Calculated properties

hybrid DFT (HSE06) run on ZnN4H8Cl2 [C2/m] finished: calculated Eg (direct) = 6.56 eV, calculated SOC-corrected band gap = 6.38 eV